We ran r2SCAN on Mn3Co (space group Immm, orthorhombic) and found that its unit cell volume (Z = 2) is 103.4 Å³ and its volume per atom is 12.93 Å³.

When MgPt2In (space group P4/mmm, tetragonal) is calculated with N12-SX, the unit cell volume is 65.77 Å³ and the number of atoms in the cell is 4.

We ran MACE-MPA-0+D3(BJ) (machine-learned potential) on indium monoselenide (space group R3m, rhombohedral) and found that its unit cell volume (hexagonal axes) is 362.2 Å³ and its number of formula units Z is 6.

We ran r2SCAN on TaIrCo4 (space group F-43m, cubic) (remark: doubtful) and found that its unit cell volume is 295.7 Å³ and its number of formula units Z is 4.

When PdPtTe2 (space group P21/m) is calculated with PBEsol, the unit cell volume (8 atoms) is 177.9 Å³.

We ran r2SCAN on NaAgZnSnS4 (space group I-4, tetragonal) and found that its unit cell volume (Z = 2) is 379.5 Å³ and its volume per atom is 23.72 Å³.

When Ba2SrTi3O9 (space group Pmm2, orthorhombic) is calculated with MACE-MPA-0 (machine-learned potential), the unit cell volume (15 atoms) is 195.7 Å³.

We ran r2SCAN on rhombohedral K2Sn2O3 and found that its unit cell volume (hexagonal axes, Z = 3) is 447.5 Å³ and its volume per atom is 21.31 Å³.